{"compound": "La₃CoBi intermetallic", "space_group": "Pnma", "method": "r2SCAN+rVV10", "ΔE_hull [meV/atom]": 1, "cohesive energy per atom [eV atom⁻¹]": 4.63, "density of states at the Fermi level [per eV per atom]": 0.54, "γ_bare [mJ/(mol K²)]": 6.40, "D_calc [g/cm3]": 7.55, "heat of formation with spin-orbit effects included [eV atom⁻¹]": -0.576}
{"compound": "yttrium platinum silicide YPtSi", "space_group": "P6̄m2", "method": "r²SCAN", "ΔE_hull [meV/atom]": 44, "cohesive energy per atom [eV atom⁻¹]": 6.07, "density of states at the Fermi level [per eV per atom]": 0.68, "γ_bare [mJ/(mol K²)]": 4.80, "D_calc [g/cm3]": 8.66, "heat of formation with spin-orbit effects included [eV atom⁻¹]": -1.246}
{"compound": "La2CoCuAu", "space_group": "Cmcm", "method": "r²SCAN", "ΔE_hull [meV/atom]": 83, "cohesive energy per atom [eV atom⁻¹]": 4.33, "density of states at the Fermi level [per eV per atom]": 0.81, "γ_bare [mJ/(mol K²)]": 9.60, "D_calc [g/cm3]": 8.20, "heat of formation with spin-orbit effects included [eV atom⁻¹]": -0.360}
{"compound": "Ni₄AgZn₅ intermetallic", "space_group": "P4/mmm", "method": "r²SCAN", "ΔE_hull [meV/atom]": 12, "cohesive energy per atom [eV atom⁻¹]": 3.09, "density of states at the Fermi level [per eV per atom]": 0.32, "γ_bare [mJ/(mol K²)]": 7.5, "D_calc [g/cm3]": 8.99}
{"compound": "zirconium manganese aluminum carbide Zr₂Mn₄Al₃C₃", "space_group": "C2/c", "method": "r²SCAN", "ΔE_hull [meV/atom]": 59, "cohesive energy per atom [eV atom⁻¹]": 5.28, "density of states at the Fermi level [per eV per atom]": 0.35, "γ_bare [mJ/(mol K²)]": 10.0, "D_calc [g/cm3]": 5.66}
{"compound": "Ta₃Nb₂W₄ intermetallic", "space_group": "C2/m", "method": "r²SCAN", "ΔE_hull [meV/atom]": 20, "cohesive energy per atom [eV atom⁻¹]": 7.69, "density of states at the Fermi level [per eV per atom]": 0.75, "γ_bare [mJ/(mol K²)]": 15.93, "D_calc [g/cm3]": 15.96, "heat of formation with spin-orbit effects included [eV atom⁻¹]": -0.065}
{"compound": "Zr4Ga3", "space_group": "P6/mmm", "method": "r²SCAN", "ΔE_hull [meV/atom]": 62, "cohesive energy per atom [eV atom⁻¹]": 5.06, "density of states at the Fermi level [per eV per atom]": 0.35, "γ_bare [mJ/(mol K²)]": 5.81, "D_calc [g/cm3]": 7.12}
{"compound": "LaPdZn11", "space_group": "C2/m", "method": "r²SCAN", "ΔE_hull [meV/atom]": 41, "cohesive energy per atom [eV atom⁻¹]": 2.15, "density of states at the Fermi level [per eV per atom]": 0.32, "γ_bare [mJ/(mol K²)]": 9.8, "D_calc [g/cm3]": 7.78}
{"compound": "zirconium palladium arsenide ZrPdAs", "space_group": "Pmmn", "method": "r²SCAN", "ΔE_hull [meV/atom]": 37, "cohesive energy per atom [eV atom⁻¹]": 5.21, "density of states at the Fermi level [per eV per atom]": 0.37, "γ_bare [mJ/(mol K²)]": 2.64, "D_calc [g/cm3]": 8.75}
{"compound": "zirconium tin oxide Zr₅Sn₃O", "space_group": "P6₃/mcm", "method": "r²SCAN", "ΔE_hull [meV/atom]": 13, "cohesive energy per atom [eV atom⁻¹]": 5.71, "density of states at the Fermi level [per eV per atom]": 0.55, "γ_bare [mJ/(mol K²)]": 11.79, "D_calc [g/cm3]": 7.74, "heat of formation with spin-orbit effects included [eV atom⁻¹]": -1.145}
{"compound": "ScNiRuZn intermetallic", "space_group": "Pmmm", "method": "r²SCAN", "ΔE_hull [meV/atom]": 36, "cohesive energy per atom [eV atom⁻¹]": 4.50, "density of states at the Fermi level [per eV per atom]": 0.44, "γ_bare [mJ/(mol K²)]": 4.12, "D_calc [g/cm3]": 8.01}
{"compound": "europium gold antimonide EuAuSb", "space_group": "P6₃/mmc", "method": "r2SCAN+rVV10", "ΔE_hull [meV/atom]": 0.0, "cohesive energy per atom [eV atom⁻¹]": 3.99, "density of states at the Fermi level [per eV per atom]": 0.14, "γ_bare [mJ/(mol K²)]": 0.99, "D_calc [g/cm3]": 9.93, "heat of formation with spin-orbit effects included [eV atom⁻¹]": -0.994}